Calculations on CuCa [Cmcm, No. 63] with DFT-r2SCAN yield a density of states at the Fermi level of 0.53 per eV per atom.

With r2SCAN with HSE06 band edges, we obtain for Zr on La's site in LaBiO4 [C2/c] (in equilibrium with the phases into which the crystal would decompose) a ΔE_f(q = +1) with the Fermi energy at the VBM of -0.59 eV.